Simulation summary

orthorhombic CuYCaSeS2 [Cmcm, No. 63] | r²SCAN | electron Fröhlich coupling constant 1.89 | electron polaron binding energy 64 meV | electron-polaron mass m_pol 1.3 mₑ | Fröhlich coupling constant α for holes 2.01 | hole-polaron binding energy Eb 69 meV | polaron effective mass mp* (holes) 1.6 mₑ
orthorhombic HfSc2N3 [Immm, No. 71], wavelength: 633, thickness: 10 | GGA-PBEsol | CIELAB red–green component 11 | CIE 1976 colour parameter b* -25 | chroma 28 | fraction of incident solar radiation absorbed by a flat surface 41 % | light transmittance τv of a layer of thickness 10 nm under daylight illumination 90 % | spectral bandwidth of optical hyperbolicity 0.00 eV
Sr7Hf(BO3)6 [R-3], N on O's site, site 18f at 0.04 0.16 0.38 | r2SCAN with HSE06 band edges | no-phonon line energy for electron trapping by the defect in charge state 0 3.79 eV | relaxation energy for electron capture in charge state 0 1.24 eV | average vibrational quantum for electron capture by a centre of charge 0 76 meV | Huang–Rhys factor (lower bound) for electron capture in the 0 charge state 16.3 | classical energy barrier to non-radiative electron capture by the defect in charge state 0 1.31 eV | luminescence peak if a centre of charge 0 captures an electron radiatively 2.55 eV
tetragonal Al6AuBa [P4/mmm, No. 123] | BLYP (remark: doubtful: it includes the strain energy of another functional's geometry) | ΔEf -0.44 eV atom⁻¹